We ran r2SCAN on LaMg3Pd2 (P6/mmm) and found that its ΔH<sub>f</sub> is -0.58 eV per atom.

When the Sc-Fe-In compound Sc<sub>6</sub>FeIn<sub>2</sub> (No. 189) is calculated with r2SCAN, the ΔH<sub>f</sub> is -0.30 eV per atom.

When BaTiP<sub>2</sub> (barium titanium phosphide) (No. 63) is calculated with MACE-MPA-0+D3(BJ) (machine-learned potential), the ΔH<sub>f</sub> is -0.98 eV per atom.

We ran vdW-DF2 on YO<sub>2</sub> (yttrium oxide) (No. 12) (remark: doubtful: it includes the strain energy of another functional's geometry) and found that its ΔH<sub>f</sub> is -3.35 eV per atom.

We ran r2SCAN on HfV2 (P63/mmc) and found that its ΔH<sub>f</sub> is 0.02 eV per atom.

We ran HSE06 on CsNa2Bi (R-3m) and found that its ΔH<sub>f</sub> is -0.43 eV per atom.

When Y5Pd4Si6 (Immm) is calculated with r2SCAN, the ΔH<sub>f</sub> is -1.02 eV per atom.

We ran PBEsol on the Ta-V-Mo compound Ta<sub>2</sub>VMo<sub>3</sub> (No. 123) and found that its ΔH<sub>f</sub> is -0.15 eV per atom.

We ran r2SCAN+rVV10 on TlSrPSe<sub>4</sub> (No. 11) and found that its ΔH<sub>f</sub> is -0.92 eV per atom.

When the Y-Ni compound Y<sub>5</sub>Ni<sub>2</sub> (No. 15) is calculated with r2SCAN, the ΔH<sub>f</sub> is -0.22 eV per atom.

When beta-Cs<sub>2</sub>I<sub>4</sub>O<sub>11</sub> is calculated with r2SCAN, the ΔH<sub>f</sub> is -0.71 eV per atom.

When GeAs<sub>2</sub>Se<sub>4</sub> (No. 8) is calculated with rev-vdW-DF2, the ΔH<sub>f</sub> is -0.15 eV per atom.

We ran SCAN on AlB<sub>4</sub>N<sub>5</sub> (No. 44) (remark: doubtful: it includes the strain energy of another functional's geometry) and found that its ΔH<sub>f</sub> is -1.26 eV per atom.

When Mg<sub>2</sub>CoO<sub>4</sub> (magnesium cobalt oxide) (No. 91) is calculated with HSE06, the ΔH<sub>f</sub> is -2.01 eV per atom.

We ran PBE+D3 on inverse spinel iron orthotitanate (No. 74) (remark: D3 may have made this false) and found that its ΔH<sub>f</sub> is -1.86 eV per atom. Experimentally, Fe2TiO4 (ulvöspinel, Fd-3m) has a formation enthalpy of -1493.8 kJ/mol (298.15 K).

When Cs2CuNbSe4 (Fddd) is calculated with SCAN, the ΔH<sub>f</sub> is -1.14 eV per atom.

When Np(SeO<sub>3</sub>)<sub>2</sub> (neptunium(IV) selenite) (No. 14) is calculated with r2SCAN, the ΔH<sub>f</sub> is -1.77 eV per atom.

When Ca<sub>6</sub>Bi<sub>3</sub>As (calcium bismuth arsenide) (No. 14) is calculated with r2SCAN+rVV10, the ΔH<sub>f</sub> is -1.08 eV per atom.

We ran vdW-DF2 on RbNbO3 (R3m) and found that its ΔH<sub>f</sub> is -2.87 eV per atom.

When Mg2Cd2Hg2S4TeSe (Cm) (2 + 2 superlattice) is calculated with r2SCAN, the ΔH<sub>f</sub> is -0.79 eV per atom.

We ran r2SCAN on the La-Ru-Zn compound La<sub>2</sub>RuZn<sub>2</sub> (No. 12) and found that its ΔH<sub>f</sub> is -0.34 eV per atom.

We ran r2SCAN on PbSc<sub>4</sub>Se<sub>3</sub> (lead scandium selenide) (No. 139) and found that its ΔH<sub>f</sub> is -1.48 eV per atom.

When sulvanite-type copper vanadium selenide is calculated with r2SCAN, the ΔH<sub>f</sub> is -0.58 eV per atom.

We ran r2SCAN on LaPd4CuZn2 (R-3m) and found that its ΔH<sub>f</sub> is -0.56 eV per atom.

When ZnIn<sub>2</sub>Se<sub>4</sub> (zinc indium selenide) (No. 227) is calculated with r2SCAN+D3(BJ)-ATM, the ΔH<sub>f</sub> is -0.72 eV per atom.

We ran PBEsol on TiTa3C (Pm) and found that its ΔH<sub>f</sub> is -0.38 eV per atom.

We ran RPBE on zinc-blende aluminum phosphide (No. 216) and found that its ΔH<sub>f</sub> is -0.63 eV per atom. Experimentally, it has a formation enthalpy of -166.5 kJ/mol, or -0.8628 eV/atom (single crystal, 298 K).

We ran r2SCAN on Be3In2O4 (Cmm2) and found that its ΔH<sub>f</sub> is -2.27 eV per atom.

We ran r2SCAN+rVV10 on YIn2GaI6 (R3) and found that its ΔH<sub>f</sub> is -0.86 eV per atom.

We ran r2SCAN0 on YAuGe (yttrium gold germanide) (No. 186) and found that its ΔH<sub>f</sub> is -0.97 eV per atom.

When the V-Sn compound V<sub>3</sub>Sn (No. 123) is calculated with AM05, the ΔH<sub>f</sub> is -0.08 eV per atom. In the lab, V3Sn (cubic, Pm-3n) shows a formation enthalpy of -66.9 kJ/mol (298 K).

We ran HSE06 on Y<sub>2</sub>CS (No. 166) and found that its ΔH<sub>f</sub> is -1.46 eV per atom.